Q: What does r2SCAN give for CaPt2Zn3 [Cmcm]?
A: The unit cell volume (24 atoms) is 432.2 Å³.

Q: What does r2SCAN give for CdSnO3 [R-3c]?
A: The unit cell volume (hexagonal axes, Z = 6) is 371.8 Å³.

Task: estimate the PET-OMAD-S (machine-learned potential) result for Y4GeBiSe2 [Cmmm].
Answer: unit cell volume (16 atoms) 404.5 Å³

Q: What does PBE0 give for ferruccite (NaBF4) [Cmcm, No. 63]?
A: The cell volume is 295.4 Å³ and the number of atoms in the cell is 24.

Task: estimate the PBEsol result for CoRhAs2 [Pmn21, No. 31].
Answer: unit-cell volume (Z = 2) 113.5 Å³

Task: estimate the r2SCAN result for CsRbNa4Ag6P4 [P2/m, No. 10].
Answer: unit-cell volume 387.4 Å³ and number of formula units Z 1

Task: estimate the PBEsol+D3 result for cubic KCdF3 [Pm-3m, No. 221].
Answer: unit cell volume (Z = 1) 83.54 Å³ and volume per atom 16.71 Å³

Q: What does rev-vdW-DF2 give for Cu3CdSn2O6 [P4mm, No. 99]?
A: The unit cell volume is 155.4 Å³, the number of atoms in the cell is 12 and the volume per atom is 12.95 Å³.